{"formula": "FrFeP", "sg": "C2/m, no. 12", "xc": "r2SCAN+rVV10", "layer strain upon isolation from the bulk [%]": 0.0, "interlayer spacing in the crystal [Å]": 12.30, "closest atomic contact between neighboring layers [Å]": 5.41}
{"formula": "Ni5SbSe2", "sg": "I4/mmm, no. 139", "xc": "r2SCAN+rVV10", "layer strain upon isolation from the bulk [%]": 0.0, "interlayer spacing in the crystal [Å]": 8.88, "closest atomic contact between neighboring layers [Å]": 3.61}
{"formula": "BiSb2Te4", "sg": "R-3m, no. 166", "xc": "r2SCAN+rVV10", "layer strain upon isolation from the bulk [%]": -1.1, "interlayer spacing in the crystal [Å]": 13.05, "closest atomic contact between neighboring layers [Å]": 3.65}